Simulation summary

At the r²SCAN level, BiAlO3 (R3m, #160) (remark: signs depend on the cell's orientation) shows an electronic contribution to the Pockels coefficient r51 of 1.63 pm/V, an electronic contribution to the Pockels coefficient r13 of 1.53 pm/V, an electronic contribution to the Pockels coefficient r33 of 0.06 pm/V and an electronic contribution to the Pockels coefficient r22 of -1.00 pm/V. At the r2SCAN+rVV10 level, ErHSe (P-6m2) shows a bulk elastic modulus of 96 GPa. According to r²SCAN, NbVW (P4/nmm, #129) has a plasma frequency of 6.27 eV, an RMS Fermi velocity of 4.64 ×10⁵ m/s, an interconnect figure of merit ρλ of 6.41 ×10⁻¹⁶ Ω m², a minimum plasma frequency of 4.44 eV, a largest principal value of ωp of 7.01 eV and a product of resistivity and electron mean free path along the most favourable axis of 5.17 ×10⁻¹⁶ Ω m². At the r²SCAN level, MgZr3Ti (C2/m, #12) shows a ΔEf of 0.05 eV per atom. According to r2SCAN+U, RbMn3AlO8 (Cm, #8) has an energy offset ΔE to the next same-spin valence band of 0.11 eV. According to r2SCAN+DMFT at 600 K with a fixed double counting, paramagnetic, NbV5Au2 (P-4m2) (double counting: fixed, bands: r2scan, kelvin: 600) has a DMFT gap in the paramagnetic phase of 0.0 eV, a ratio of the DMFT effective mass to the band mass of 1.45, a Sommerfeld parameter γ per f.u. in dynamical mean-field theory (DMFT) of 60.5 mJ/(mol K²), a largest PM-state long-lived site magnetic moment along one axis calculated with DMFT of 0.53 μB and a max. local √⟨m_z²⟩ (DMFT) of 1.97 μB. According to r2SCAN + SOC, holes in GeAs4Se8 (F-43m) (remark: The undoped crystal's own electrons and holes change the coefficient by 10 μV/K or more up to 10¹⁸ per cm³ at 600 K and up to 10¹⁹ at 900 K, and the second set's often at heavier doping and lower temperature too. Those values, of which some even have their sign reversed, hang on the gap, and on giving electrons and holes the same relaxation time. r2SCAN usually makes a gap too narrow. HSE06 gives these bands a gap of 0.85 eV) has a S at carrier concentration 1e+18 cm⁻³ and T = 900 K of -135 uV/K, a S at carrier concentration 1e+19 cm⁻³ and T = 900 K of 160 uV/K, a S at carrier concentration 1e+20 cm⁻³ and T = 900 K of 324 uV/K and a S at carrier concentration 1e+21 cm⁻³ and T = 900 K of 145 uV/K. According to r²SCAN, TlBiF6 (P-31c) has an energy separation ΔE to the next valence band of 0.25 eV. At the r2SCAN+rVV10 level, Ca(001) on TiSi2(010) (C49 structure) shows a separation between the metal and substrate slabs of 1.77 angstrom. According to r²SCAN, BaSrMg2In2 (P-3m1, #164) has a CIELAB lightness L* of 75, a CIE 1976 a* coordinate of 5, a CIE b* of 0.00 and a CIELAB chroma C* of 5. According to DFT-LDA, SbAsTeSe2 (Cm, #8) has a V/N of 26.0 Å³ per atom. At the r²SCAN level, Sr2Pt4CuGe3 (P-4m2, #115) shows a first-neighbor distance r(Pt–Ge) of 2.48 angstrom, a first-neighbor distance r(Pt–Cu) of 2.54 angstrom and a first-neighbor distance r(Sr–Cu) of 3.29 angstrom.